r2SCAN meta-GGA run on KCa2Ni2Os4P6 [I4/mmm, no. 139] finished: density = 7.71 g/cm^3, E_hull (compound itself excluded from the hull) = 9 meV per atom, atomization energy per atom = 5.19 eV per atom, DOS(EF) = 0.36 per eV per atom
r2SCAN+U run on HfTiF6 [R-3m] finished: density = 4.03 g/cm^3
r2SCAN meta-GGA run on amorphous Fe–Co–W–P (67 at.% Fe, 17 at.% Co, 5 at.% W and 11 at.% P) (remark: a learned potential made the glass; some cells are partly ordered) finished: density = 8.36 g/cm^3
DFT (PBEsol) run on Sr3In [P63/m, no. 176] finished: density = 3.83 g/cm^3, E_hull (compound itself excluded from the hull) = 13 meV per atom, DOS(EF) = 0.78 per eV per atom
revTPSS run on Rh7B3 [P63mc, no. 186] finished: density = 10.96 g/cm^3, DOS(EF) = 1.02 per eV per atom [measured: density 10.823 g/cm³ (X-ray)]
r2SCAN+U run on Al2VO4 [C2/m] finished: density = 4.16 g/cm^3, E_hull (compound itself excluded from the hull) = 50 meV per atom
r2SCAN+rVV10 run on amorphous AlSiOx (Al:Si = 70:30) (remark: a learned potential made the glass) finished: density = 2.934 g/cm^3, E = 117.253 GPa, ⟨CN_cation⟩ = 4.435, average bond length d_avg = 1.761 Å, formation energy E_f = -3.106 eV per atom
r2SCAN+U run on Ba2CaCuMo2F14 [C2/c, no. 15] finished: density = 4.81 g/cm^3
r2SCAN+rVV10 run on amorphous Nb27Te73 oxide (remark: a learned potential made the glass) finished: density = 5.32 g/cm^3
r2SCAN meta-GGA run on Mn7Ru3 [P21, no. 4] finished: density = 7.91 g/cm^3, E_hull (compound itself excluded from the hull) = 32 meV per atom, atomization energy per atom = 4.26 eV per atom, DOS(EF) = 0.48 per eV per atom
r2SCAN meta-GGA run on KCuS2 [C2/c, no. 15] finished: density = 2.55 g/cm^3, E_hull (compound itself excluded from the hull) = 187 meV per atom, atomization energy per atom = 3.22 eV per atom
r2SCAN+rVV10 run on amorphous Ge–Se–S (33 at.% Ge, 30 at.% Se and 37 at.% S) (remark: a learned potential made the glass) finished: density = 3.381 g/cm^3, E = 16.582 GPa, ⟨CN⟩ = 2.657, average bond length d_avg = 2.299 Å, formation energy E_f = -0.249 eV per atom
r2SCANh run on Cd16Ge15RuN32 [P1, no. 1] finished: density = 6.82 g/cm^3, E_hull (compound itself excluded from the hull) = 50 meV per atom
r2SCAN+rVV10 run on Li2NdAgOTeS [Pmmn, no. 59] finished: density = 5.50 g/cm^3, E_hull (compound itself excluded from the hull) = 52 meV per atom
r2SCAN meta-GGA run on AgGaGeO4 [R3c, no. 161] finished: density = 3.76 g/cm^3, E_hull (compound itself excluded from the hull) = 116 meV per atom, atomization energy per atom = 4.47 eV per atom
HSE06+D3 run on C4H10N4Se2 [P21/c, no. 14] finished: density = 2.144 g/cm^3, mean nearest-neighbour (NN) spacing = 1.154 Å, length of lattice vector a = 4.940 Å, lattice constant b = 6.093 Å, c = 14.64 Å, β (conventional cell) = 107.0 degrees
r2SCAN+rVV10 run on amorphous Ge–Te–Se (28 at.% Ge, 56 at.% Te and 16 at.% Se) (remark: a learned potential made the glass) finished: density = 5.125 g/cm^3, E = 19.627 GPa, ⟨CN⟩ = 2.637, average bond length d_avg = 2.613 Å, formation energy E_f = 0.003 eV per atom
r2SCAN+rVV10 run on amorphous (Ga0.64In0.36)2O3 (remark: a learned potential made the glass) finished: density = 5.87 g/cm^3
r2SCAN+rVV10 run on CuCd2GaTe4 [I-4] finished: density = 5.90 g/cm^3, E_hull (compound itself excluded from the hull) = 12 meV per atom, atomization energy per atom = 2.87 eV per atom
r2SCAN+rVV10 run on NaInTe2 [Ibam] finished: density = 5.27 g/cm^3, atomization energy per atom = 2.93 eV per atom
r2SCAN+rVV10 run on Y3AlSb4 [Pmn21] finished: density = 5.48 g/cm^3, E_hull (compound itself excluded from the hull) = 18 meV per atom, atomization energy per atom = 4.59 eV per atom, DOS(EF) = 0.09 per eV per atom
r2SCAN+U run on La2FeAlO6 [R-3, no. 148] finished: density = 6.55 g/cm^3, E_hull (compound itself excluded from the hull) = 21 meV per atom
DFT (PBEsol) run on MgCoGa [Imma] finished: density = 5.94 g/cm^3, E_hull (compound itself excluded from the hull) = -1 meV per atom, DOS(EF) = 0.72 per eV per atom
HSE06 hybrid DFT run on Cs6AgAuSe2 [P-6m2, no. 187] finished: density = 3.425 g/cm^3, mean nearest-neighbour (NN) spacing = 3.593 Å, length of lattice vector a = 8.847 Å, c = 9.014 Å, average nearest-neighbor distance at the 6-coordinate Se site = 3.386 Å